compound, space group, system, theory, result
Ga8 Rh3 Yb3, Immm, -, DFT-r2SCAN, electron occupation of the 4s subshell per gallium atom 1.0; EF-referenced center of mass of the occupied Ga 4s partial DOS -6.86 eV; electron occupation of the 4p subshell per gallium atom 2.1; EF-referenced center of mass of the occupied Ga 4p partial DOS -3.28 eV
In1 Pd2 Pr2(201) surface, P4/mbm, terminated by Pd over Pr, DFT-r2SCAN, isotropic surface stress f (tensile positive) 0.9 N/m